{"compound": "ReSSe", "space_group": "#187", "method": "PBE+D3(BJ)", "volume of the unit cell [Å³]": 106.4, "number of formula units Z": 2}
{"compound": "PdCo2Sn4 intermetallic", "space_group": "#166", "method": "BEEF-vdW", "conventional cell volume (hexagonal axes, 21 atoms) [Å³]": 415.1, "volume per atom [Å³]": 19.77}